Within rSCAN, BaAl2ZrO6 (space group P4/mmm) is found to have a unit cell volume of 104.2 Å³ and a number of formula units Z of 1.